DFT results

crystal	symmetry	system	method	remark	DFT-RPBE N2 dissociation barrier starting from the gas-phase molecule [eV]	activation barrier E_a for N2(ads) dissociation calculated with the RPBE functional [eV]	RPBE transition-state energy for N2 dissociation [eV]	E_ads(dissociated N2, adjacent fragments, RPBE) [eV]
LaNi4Si	Cmmm, orthorhombic	(110) surface plane	RPBE	on the LaNi side of (110), nearest to Ni	0.48	1.51	0.48	-0.78